Calculations on C2H6N2S (P-1) with r²SCAN+rVV10 yield an elastic constant C24 of -1.4 GPa, an elastic constant C25 of -0.9 GPa, an elastic constant C26 of -1.2 GPa, an elastic constant C34 of 0.6 GPa, an elastic constant C35 of -2.3 GPa and an elastic constant C36 of -1.9 GPa.